We ran r²SCAN on monoclinic Hf2Ti4Al3C3 (C2/c) and found that its stiffness coefficient c46 is 0.5 GPa.
When rhombohedral RaSrSe2 (R-3m) is calculated with r²SCAN+rVV10, the formation energy is -2.30 eV atom⁻¹.
When Ir4Cu2B3 (Amm2) is calculated with r²SCAN, the shear modulus G is 107 GPa, the E-modulus is 283 GPa, the transverse contraction ratio is 0.32, the crystal density is 15.2 g/cm^3, the incompressibility K is 261 GPa and the AU is 0.41.
When positive charge carriers (holes) in thenardite (Na2SO4) is calculated with HSE06 + SOC (remark: The holes are so heavy that they may hop rather than move in bands, which the calculation assumes), the S (300 K, doping 1e+18 cm⁻³) is 777 uV/K, the S (300 K, doping 1e+19 cm⁻³) is 579 uV/K, the S (300 K, doping 1e+20 cm⁻³) is 380 uV/K and the S (300 K, doping 1e+21 cm⁻³) is 182 uV/K.
We ran r²SCAN+rVV10 on NbBr3F6 (P-1) and found that its electron effective mass me* at 11° to [111] is 2.4 m_0, its electron effective mass me* at 10° to [11−1] is 4.2 m_0 and its electron effective mass me* at 10° to [1−10] is 17 m_0.
We ran r²SCAN+rVV10 on monoclinic NdFeTe3 (C2/m) (remark: 4f moments left out) and found that its highest magnetic moment on any atom is 3.15 μ_B, its magnetization is 0.00 T, its Fermi-level spin polarization magnitude is 0.00 % and its FM stabilisation energy against the most favourable competing order is -159 meV per magnetic atom.
We ran PBEsol on rhombohedral BaLaNO (R3m) (+0.5% isotropic strain within the (10-10) plane) and found that its atomic volume is 19.4 A^3/atom.
We ran Meep, on r²SCAN on tetragonal ordered TiGa0.5Al0.5 (P4/mmm) and found that its wire-grid PER at 248 nm is 40.6 dB and its pass-axis transmittance of the wire grid at 248 nm is 41 %.
We ran r²SCAN+U on trigonal RaCo2F6 (P-31m) and found that its Co local moment is 2.65 μ_B and its F local moment is 0.05 μ_B.
We ran r²SCAN+rVV10 on spinel ZnCr2O4(110) covered by cubic FeCo(110) (remark: this method failed a lab check: work of separation) and found that its work of separation W_sep is 2.03 J/m^2.
When B20 PtAl (ε_biax = +1.6% in the (111) plane, all other strains zero) is calculated with r²SCAN, the wavenumber of the lowest-lying optical phonon at the Brillouin zone centre (negative if imaginary) is 88.20 1/cm.
When CsPuSnTe3 (P21/m) is calculated with r²SCAN+rVV10, the nearest-neighbour bond length d(Sn–Te) is 2.84 angstrom, the nearest-neighbour bond length d(Pu–Te) is 3.12 angstrom and the nearest-neighbour bond length d(Cs–Te) is 3.79 angstrom.
When orthorhombic LaYMn2Co2As4 (C222) (lattice parameters set to LaYMn2Co2P4 values) is calculated with r²SCAN (remark: without LO-TO splitting), the highest phonon wavenumber at q = 0 (without LO–TO splitting) is 383 1/cm.
We ran r²SCAN+rVV10 on HgCdS2 (Pmn21) and found that its band gap pressure coefficient is 28.7 meV/GPa, its theoretical volume deformation potential of the band gap aV is -1.79 eV, its theoretical direct-gap volume deformation potential aV is -1.79 eV and its incompressibility K is 62.2 GPa.
We ran PBE+U on V4O7 (P-1) and found that its speed of sound for longitudinal waves is 8.21 km/s, its transverse sound speed cT is 4.33 km/s and its Debye characteristic temperature is 656 K. Experiment gives it a Debye temperature of 729 K.
We ran r²SCAN+U on BaSrFe2O6 (P4/mmm) and found that its shear modulus G is 98.0 GPa, its E-modulus is 243 GPa, its transverse contraction ratio is 0.24, its crystal density is 6.03 g/cm^3, its incompressibility K is 157 GPa and its AU is 0.14.
We ran r²SCAN on rhombohedral HfCu8Au3 (R3m) and found that its CIELAB lightness is 81, its a* coordinate in CIELAB color space is 1, its CIELAB b* is -1 and its chroma in the CIE L*a*b* colour space is 2.
When C6H2Ga2Cl2O4 (P-1) (-0.8% uniaxial strain along [100]) is calculated with HSE06+D3, the atomic volume is 13.2 A^3/atom.
When tetragonal FeRuRh2 (P4/mmm) is calculated with r²SCAN, the atomic volume is 13.3 A^3/atom.
When Pd6ZnBi (P4/mmm) is calculated with r²SCAN, the size of the Bi NMR quadrupolar coupling CQ is 56.4 MHz and the highest zero-field quadrupole resonance frequency of the Bi nuclei is 9.40 MHz.
When orthorhombic NaEuVO4 (Cmcm) is calculated with HSE06, the theoretical smallest direct band-gap energy Eg,dir is 1.11 eV.
We ran HSE06 on Co2NbSi2 (I4/mmm) (+0.8% biaxial strain in the (100) plane) and found that its theoretical E_gap is 0.00 eV.
When Ca2Rh4GeSb3 (P-4m2) is calculated with r²SCAN, the stiffness coefficient c11 is 145 GPa, the stiffness coefficient c12 is 83.4 GPa, the stiffness coefficient c13 is 99.5 GPa, the stiffness coefficient c33 is 174 GPa, the stiffness coefficient c44 is 38.1 GPa and the stiffness coefficient c66 is 35.6 GPa.
We ran r²SCAN+rVV10 shifted to the HSE06 gap on triclinic C10H10O4 (P-1) and found that its n at 589 nm along the indicatrix axis 46° from the crystallographic c axis is 1.50, its refractive index n at 31° from [100] (λ = 589 nm) is 1.83 and its index of refraction at 589 nm along a principal axis tilted 28° from b is 1.92.